{"compound": "AgTaSb2S6", "space_group": "Pbcn, orthorhombic", "method": "r2SCAN+rVV10", "total magnetic moment per atom [μB/atom]": 0.0}
{"compound": "HfNb4C5", "space_group": "I4/mmm, tetragonal", "method": "PBEsol", "total magnetic moment per atom [μB/atom]": 0.0}
{"compound": "NbSbO4", "space_group": "Pna21, orthorhombic", "method": "r2SCAN+rVV10", "total magnetic moment per atom [μB/atom]": 0.0}
{"compound": "Gd2CoAl4Ge2", "space_group": "I4/mmm", "method": "r²SCAN", "total magnetic moment per atom [μB/atom]": 1.6}